orthorhombic Au3Mg2PbPr3 (Amm2) by PBEsol, quasi-harmonic to first order, at constant pressure, with the electrons' part, if any -> heat capacity at constant pressure at 300 K by PBEsol 227.7 J/(mol K)
PmErIn2 (Fm-3m) by PBEsol, quasi-harmonic to first order, at constant pressure -> heat capacity at constant pressure at 300 K by PBEsol 101.6 J/(mol K)